At the r²SCAN level, PtNiMn2N (P4/mmm) shows a principal EFG component Vzz at the Mn site of -6.13 ×10²¹ V/m², a quadrupole asymmetry parameter for manganese of 0.02, a magnitude of the Mn quadrupole coupling constant of 48.9 MHz, a highest ν_NQR(Mn) of 14.7 MHz, a principal EFG component Vzz at the Ni site of 1.87 ×10²¹ V/m² and a quadrupole asymmetry parameter for nickel of 0.00.